DFT results

According to r2SCAN with HSE06 band edges, H at an interstitial site in cubic Mg6GeO8 in Fm-3m (remark: further charges may be stable) has a (+/−) defect level above the top of the valence band of 5.18 eV and a (+/−) defect level below the bottom of the conduction band of 1.00 eV. According to r2SCAN meta-GGA, Li at an interstitial site complexed with N replacing O in α-quartz SiO2 in P3221 has a (+/0) defect level above the top of the valence band of 1.51 eV.